Compound, Space group, Method, Surface ionisation energy I at the semilocal level [eV], Surface χ (semilocal DFT) [eV]
Al3TlP2Se2(001) surface, No. 119, r²SCAN+rVV10, 4.08, 2.30
IrB3S3(100) surface, No. 36, DFT (r2SCAN), 5.92, 3.23